With HSE, we obtain for Mg₂MnSc₃S₈ in C2/m, No. 12 an optical dielectric constant of 6.47, a n of 2.54, an optical anisotropy Δn of 0.214, a normal-incidence reflectance below the band gap of 0.190 and a clamped-ion polarisability of 45.6 Å³ per formula unit.
Calculations on Y₂Co₂Sn in C2/c, No. 15 with r²SCAN yield a ρλ product along the least favorable axis of 42.3 ×10⁻¹⁶ Ω m².